First-principles data

Np$_2$RhKS$_4$ in Cmcm by r²SCAN => mean K Bader volume 20.2 Å³, mean Rh Bader volume 19.1 Å³, mean Np Bader volume 20.1 Å³, mean S Bader volume 27.0 Å³
Bi$_2$Eu$_3$Na$_3$Sb in P-62m by r2SCAN+rVV10 => mean Na Bader volume 10.2 Å³, mean Eu Bader volume 25.8 Å³, mean Bi Bader volume 56.0 Å³, mean Sb Bader volume 59.9 Å³